Calculated properties

Crystal	Space group	System	Method	Remark	Result
CsO3Br	R3m, no. 160	-	PBEsol	-	lowest q = 0 optical phonon frequency ν_opt (minus sign if imaginary) 72.29 cm-1
Y8C3OS3	R-3m	-	r2SCAN	-	orbital-resolved DOS at E_F for Y 4d (eV⁻¹ per Y atom) 0.53; orbital-resolved DOS at E_F for C 2p (eV⁻¹ per C atom) 0.079; orbital-resolved DOS at E_F for O 2p (eV⁻¹ per O atom) 0.014; orbital-resolved DOS at E_F for S 3p (eV⁻¹ per S atom) 0.046
Ga3Cu6Y2CaSr6O21	Cc, no. 9	-	r2SCAN	-	D(E_F) 0.091 per eV per atom
Cs3SbS4 (cesium thioantimonate(V))	Pnma, no. 62	-	r2SCAN+rVV10	-	centroid of the occupied S 3p PDOS (E_VBM = 0) -1.00 eV
AlCr6Ge	Pm-3, no. 200	-	PBEsol	-	density of states within about 0.4 eV of the Fermi energy 0.692 states/eV per atom
TiSnSe2	R-3m	-	r2SCAN	-	bare conduction-electron plasma energy E_p 4.11 eV; lowest bare plasma energy over all polarisations 1.72 eV; lowest plasmon energy 6.95 eV; LSPR quality factor −ε′/ε″ (λ = 633 nm) 0.07; solar absorptance α_s (opaque) 46 %
NdN(100) deposited on SrSe(100)	-	-	r2SCAN+rVV10 with HSE06 band edges	4f levels left out	E_v(film) - E_v(substrate) 1.95 eV; E_c(film) - E_c(substrate) -0.50 eV
VSnSb	Fddd	-	r2SCAN	-	elastic constant C44 75.0 GPa; elastic constant C55 80.9 GPa; elastic constant C66 71.0 GPa
AgZn2AlS4	I-42m	Li on Zn's site	r2SCAN with HSE06 band edges	-	(-1/0) level relative to the valence band maximum 0.70 eV; (-1/0) level's depth below the conduction band minimum 2.39 eV
Pt5Al	C2/m	-	r2SCAN	-	mean atomic volume 15 Å3/atom
Ga3RuZr3	C2/m, no. 12	-	r2SCAN	-	average Bader volume per Zr atom 16.1 Å3; average Bader volume per Ru atom 20.9 Å3; average Bader volume per Ga atom 20.0 Å3
ZnCd2MgTe4	I-4, no. 82	-	r2SCAN	-	B_0 42 GPa